Computed values

Crystal  Space group  Theory  Remark  Result
DyFe2B2  No. 139  DFT-r2SCAN  4f levels left out  calculated energy gap 0.00 eV
CsReF6  No. 148  DFT-r2SCAN  -  shear modulus 6.1 GPa; elastic modulus 16.0 GPa; Poisson's ratio (μ) 0.31; crystal density 5.01 g/cm3; modulus of hydrostatic compression 14.3 GPa; universal anisotropy 3.4